Simulation summary

CdGd3O [R-3m] / GGA-PBEsol / magnetic moment: 0.00 μ_B/atom
Ba3InRh2O9 [P6_3/mmc] / r²SCAN / magnetic moment: 0.00 μ_B/atom
NaCeO2 [I4_1/amd] / r²SCAN+U / magnetic moment: 0.00 μ_B/atom
Y4FeCl4 [C2/c] / r²SCAN+rVV10 / magnetic moment: 0.00 μ_B/atom
Pb2HgO2F2 [C2/m] / HSE06+D3 / magnetic moment: 0.00 μ_B/atom
Ba3PdP [P2_1/c] / r²SCAN+rVV10 / magnetic moment: 0.15 μ_B/atom
Ag8Cd15Al8WO32 [I-4] / r²SCAN / magnetic moment: 0.00 μ_B/atom
pyrochlore KOs2O6 / AM05 / magnetic moment: 0.00 μ_B/atom
La3YCo [C2/m] / r²SCAN / magnetic moment: 0.00 μ_B/atom
Ce3Pt3InSn2 [Amm2] / r²SCAN / magnetic moment: 0.00 μ_B/atom
ordered Cs0.5Rb0.5S2 [I-42d] / r²SCAN+rVV10 / magnetic moment: 0.00 μ_B/atom
Fe2GaCrO6 [Pna21] / r²SCAN+U / magnetic moment: 0.00 μ_B/atom
Rb2(PF6)F2 [C2/m] / r²SCAN / magnetic moment: 0.09 μ_B/atom
BaNiS2 [P4/nmm] / r²SCAN / magnetic moment: 0.00 μ_B/atom
TaMoIr2Co4 [Cmmm], +1.5% uniaxial strain along [001] / r²SCAN / magnetic moment: 0.29 μ_B/atom
VS2 [R3m], -3.6% uniaxial strain along [1-100], other dimensions held / r²SCAN+D3(BJ) / magnetic moment: 0.32 μ_B/atom
Ca3Al3SbSi2O14 [P321] / r²SCAN / magnetic moment: 0.00 μ_B/atom
Mn3Sn [P6_3/mmc], at 4 GPa / HSE12s / magnetic moment: 2.84 μ_B/atom
RbMnSe2 [I-4m2] / SCAN / magnetic moment: 1.00 μ_B/atom
rock salt YP / r²SCAN+rVV10 / magnetic moment: 0.00 μ_B/atom
V3Co3GaGe2 [P-62m] / r²SCAN / magnetic moment: 0.84 μ_B/atom
B20 MnSi, +1% biaxial strain in the (110) plane / OFR2 / magnetic moment: 0.50 μ_B/atom [measured: unstrained MnSi (P213): saturation moment per atom 0.2 μB (below Curie temperature)]
Cs4Y3NpSe8 [R-3m] / r²SCAN+rVV10 / magnetic moment: 0.25 μ_B/atom
Fr2Pu2O7 [C2/m] / r²SCAN / magnetic moment: 0.36 μ_B/atom
Cu2HgGeSe2S2 [C2] / r²SCAN / magnetic moment: 0.00 μ_B/atom
BaMn2As2 [I4/mmm] / vdW-DF2 (remark: in its own antiferromagnetic order) / magnetic moment: 0.00 μ_B/atom
BaSc2Sn3 [I4/mmm] / r²SCAN (remark: the magnetic order is undecided) / magnetic moment: 0.00 μ_B/atom
Li2RuF6 [P4_2/mnm] / r²SCAN / magnetic moment: 0.00 μ_B/atom
ScPaCl6 [C2/m] / r²SCAN+rVV10 / magnetic moment: 0.00 μ_B/atom
LiMoSe2 [P-1] / HSE06+D3 / magnetic moment: 0.00 μ_B/atom
Fe2IrI8 [Cm] / r²SCAN+U+rVV10 / magnetic moment: 0.00 μ_B/atom
MgSn2P2 [P-3m1] / r²SCAN+rVV10 / magnetic moment: 0.00 μ_B/atom